HSE06 gives Ge on Si's site next to interstitial H in 4H-SiC (space group P63mc) a pairing energy (Ge_{Si}^{0} + H_{i}^{+1} → (Ge_{Si}–H_{i})^{+1}, energy released on pairing) of 0.04 eV and a pairing energy (Ge_{Si}^{0} + H_{i}^{-1} → (Ge_{Si}–H_{i})^{-1}, energy released on pairing) of -0.03 eV. r2SCAN gives substitutional Sn complexed with a H interstitial defect in Si-I a pairing energy (Sn_{Si}^{0} + H_{i}^{+1} → (Sn_{Si}–H_{i})^{+1}, energy released on pairing) of 0.00 eV and a pairing energy (Sn_{Si}^{0} + H_{i}^{-1} → (Sn_{Si}–H_{i})^{-1}, energy released on pairing) of 0.23 eV. r2SCAN gives La on the Zr site complexed with Sr on the Zr site in monoclinic O2Zr (space group P2_1/c) (remark: the host may rearrange around La_Zr–Sr_Zr(0); the host may rearrange around Sr_Zr(0)) a pairing energy (La_{Zr}^{0} + Sr_{Zr}^{0} → (La_{Zr}–Sr_{Zr})^{0}, energy released on pairing) of 0.83 eV. HSE06 predicts that Cl on S's site next to O on S's site in 2H-WS2 (space group P63/mmc) has a pairing energy (Cl_{S}^{+1} + O_{S}^{0} → (Cl_{S}–O_{S})^{+1}, energy released on pairing) of 0.07 eV and a pairing energy (Cl_{S}^{0} + O_{S}^{0} → (Cl_{S}–O_{S})^{0}, energy released on pairing) of 0.12 eV.